Computed values

formula; symmetry; method; remark; result
Mg5Cr2O7; P3m1; r2SCAN+U; -; "unit cell volume 140.6 Å³; number of formula units Z 1; volume per atom 10.04 Å³"
Fe2P-type Pd₂Ge; -; DFT (r2SCAN); -; "unit-cell volume 135.2 Å³; number of formula units Z 3; volume per atom 15.02 Å³"
CrIr₂Rh; I4/mmm, No. 139; DFT (PBEsol); -; "conventional cell volume (Z = 2) 106.4 Å³; volume per atom 13.30 Å³"
Li₂SrGeS₄; I4̄2m, No. 121; PET-MAD-S 1.6 (machine-learned potential); -; cell volume V (Z = 2) 336.4 Å³
awaruite (Ni₃Fe); -; HSE12s; -; "unit cell volume 46.10 Å³; number of atoms in the cell 4"
Pb3Zr2O7; I4/mmm; MACE-MPA-0 (machine-learned potential); -; cell volume (Z = 2) 375.7 Å³
Cu₆PbSb; P4/mmm, No. 123; MACE-MPA-0 (machine-learned potential); -; "cell volume 120.8 Å³; number of formula units Z 1"
V2Mo5S13; R3; DFT (LDA); -; "unit-cell volume (hexagonal axes) 1957 Å³; number of formula units Z 6"
TaPd₂Cu; I4/mmm, No. 139; hybrid DFT (HSE06); -; unit-cell volume (8 atoms) 116.2 Å³
Ce2CrReN6; I4mm; DFT (r2SCAN); -; "unit-cell volume 230.4 Å³; number of atoms in the cell 20"
Ca₂PO₃N; Pnma, No. 62; DFT (r2SCAN); -; "volume of the conventional unit cell (Z = 4) 345.2 Å³; volume per atom 12.33 Å³"
tungstenite (tungsten disulphide); P6₃/mmc, No. 194; rev-vdW-DF2; -; "unit cell volume 107.9 Å³; number of atoms in the cell 6"
KNbO3; R3m; DFT (r2SCAN); -; volume of the conventional unit cell (hexagonal axes, Z = 3) 416.2 Å³
cesium monoxide (Cs₂O); P4₂/mnm, No. 136; DFT (r2SCAN); -; volume of the unit cell (6 atoms) 211.6 Å³
Sc₃Ir₄Zn; R3̄m, No. 166; DFT (PBEsol); -; "cell volume V (hexagonal axes, 24 atoms) 371.1 Å³; volume per atom 15.46 Å³"
Na₂PtH₂; I4/mmm, No. 139; DFT (r2SCAN); -; unit cell volume (10 atoms) 141.8 Å³
double perovskite Ba₂HoSbO₆; -; OFR2; not the ground state; "volume of the conventional unit cell 594.1 Å³; number of atoms in the cell 40; volume per atom 14.85 Å³"
Dy₃AgSiSe₇; P6₃, No. 173; r2SCAN+rVV10; -; "unit cell volume 552.5 Å³; number of formula units Z 2"
BaSrZr₂O₆; R3, No. 146; DFT (PBEsol); -; "unit cell volume (hexagonal axes) 458.9 Å³; number of atoms in the cell 30"
ZnSb2Te; R3m; hybrid DFT (HSE06); -; unit cell volume (hexagonal axes, Z = 3) 380.5 Å³
MgSb4; P21/c; PET-MAD-S 1.6 (machine-learned potential); -; volume of the conventional unit cell (Z = 2) 314.9 Å³
MgMnO(PO₄); Cc, No. 9; r2SCAN+U; -; "unit cell volume 349.1 Å³; number of atoms in the cell 32; volume per atom 10.91 Å³"
L12 ScRh₃; -; DFT (r2SCAN); -; "volume of the conventional unit cell (Z = 1) 59.12 Å³; volume per atom 14.78 Å³"
MoSn₄C₅; P3m1, No. 156; optB88-vdW; -; "unit cell volume (10 atoms) 161.8 Å³; volume per atom 16.18 Å³"